DFT results

## Hf₃Ta₃W₂C₈ [P2/m]
DFT (PBEsol) results
unit-cell volume: 178.4 Å³
number of atoms in the cell: 16

## Rb₂LaAcSe₄ [P2/m]
r²SCAN+rVV10 results
cell volume V (8 atoms): 278.3 Å³

## Pd
DFT (PBEsol) results
cell volume: 58.17 Å³
number of atoms in the cell: 4
volume per atom: 14.54 Å³

## ScAgZn2 [Fm-3m]
DFT (LDA) results
unit cell volume: 246.5 Å³
number of formula units Z: 4
volume per atom: 15.41 Å³

## MgV₆₄Si₃₁C₃₂ [P6̄m2]
DFT (PBEsol) results
unit cell volume (128 atoms): 1413 Å³

## Nb₂V₄ZnAl [Pmmm]
DFT (r2SCAN) results
cell volume (Z = 1): 123.2 Å³

## PbO₂ [Pnma]
DFT (r2SCAN) results
cell volume (Z = 4): 160.0 Å³

## Co₅NiSe₈ [F4̄3m]
DFT (r2SCAN) results
conventional cell volume: 943.1 Å³
number of atoms in the cell: 56